First-principles data

formula & space group & functional & calculated electronic band gap [eV] \\
\hline
CdBeSSe & R3m & PW91 & 1.83 \\